First-principles data

We ran GGA-PBEsol on W5Nb3 (space group R32) and found that its volume of the conventional unit cell (hexagonal axes) is 398.2 Å³, its number of atoms in the cell is 24 and its volume per atom is 16.59 Å³.
We ran GGA-PBEsol on rhombohedral BiAg6PO8 (space group R3) and found that its volume of the conventional unit cell (hexagonal axes, Z = 3) is 667.7 Å³.
When tetragonal NiPt3Fe4 (space group P4/mmm) is calculated with PET-OMat-S (machine-learned potential), the volume of the conventional unit cell (8 atoms) is 102.8 Å³.
When orthorhombic Pd2Ni3Co3 (space group Pmmm) is calculated with PET-OMat-S (machine-learned potential), the volume of the conventional unit cell is 96.48 Å³, the number of formula units Z is 1 and the volume per atom is 12.06 Å³.